| Compound | Symmetry | Theory | Result |
|---|---|---|---|
| CaLa | P4/mmm | r2SCAN+D4 | unit cell volume (Z = 1) 79.44 Å³; volume per atom 39.72 Å³ |
| C<sub>5</sub>H<sub>10</sub>Cl<sub>4</sub>N<sub>3</sub>O<sub>2</sub>P<sub>3</sub> | P-1 | r2SCAN+rVV10 | unit cell volume (54 atoms) 692.8 Å³ |
| BaNa<sub>2</sub>La | P4/mmm | MS1 | unit cell volume 173.4 Å³; number of atoms in the cell 4; volume per atom 43.36 Å³ |
| GeAsSe | C2/m | r2SCAN+D4 | unit cell volume 320.0 Å³; number of atoms in the cell 12 |
| ZrS<sub>2</sub> (zirconium disulfide) | R-3m | r2SCAN+rVV10 | unit cell volume (hexagonal axes, 18 atoms) 416.2 Å³ |
| Y<sub>2</sub>Ti<sub>3</sub>O<sub>9</sub> | Pnma | r²SCAN | unit cell volume (56 atoms) 655.2 Å³; volume per atom 11.70 Å³ |
| RbPrS<sub>2</sub> | R-3m | r²SCAN | unit cell volume (hexagonal axes) 356.7 Å³; number of atoms in the cell 12 |
| Tc2FeGe5 | P-4n2 | r²SCAN | unit cell volume (Z = 4) 472.6 Å³ |
| Nb<sub>2</sub>CuGa<sub>3</sub> | Cmcm | r²SCAN | unit cell volume 355.2 Å³; number of formula units Z 4 |
| TaAs2 | P6222 | PET-OMat-S (machine-learned potential) | unit cell volume 153.3 Å³; number of atoms in the cell 9 |
| zinc blende boron phosphide | F-43m | PET-OMAD-S+D3(BJ) (machine-learned potential) | unit cell volume 90.23 Å³; number of formula units Z 4 |
| cattierite (cobalt disulfide) | - | optB86b-vdW | unit cell volume (Z = 4) 164.3 Å³ |